DFT results

Crystal, Space group, Theory, S p character at E_F [%]
1T-NbS2, -, DFT-r2SCAN, 24
tetragonal Cu2TlS2, #139, DFT-r2SCAN, 54